Calculated properties

Calculations on Ba2CoSbO6 [I4/mmm] with r2SCAN+U yield a molar heat capacity at constant volume at 50 K of 37 J/(mol K), a molar heat capacity at constant volume at 100 K of 99 J/(mol K), a molar heat capacity at constant volume at 200 K of 172 J/(mol K), a molar heat capacity at constant volume at 298 K of 206 J/(mol K) and a molar heat capacity at constant volume at 1000 K of 245 J/(mol K).

Calculations on BiPtTe [P3m1, No. 156] with r2SCAN+rVV10 yield a convex hull distance ΔE_hull of 12 meV/atom, an atomization energy per atom of 4.08 eV atom⁻¹, a density of states at the Fermi level of 0.46 per eV per atom, a γ_band of 3.24 mJ/(mol K²), a theoretical density of 11.4 g/cm^3 and an E_form (SOC) of -0.318 eV atom⁻¹. Measurements on BiPtTe (maslovite, Pa-3) find a density of 11.81 g/cm³.

Calculations on BaLaCuO4 [I4mm, No. 107] (+2% biaxial strain in the (001) plane) with PBEsol+DMFT yield a Sommerfeld coefficient γ of 5.040 mJ/(mol K²).

Calculations on CoNiInSb [Pmma] with PBEsol+DMFT yield a Sommerfeld coefficient γ of 21.080 mJ/(mol K²).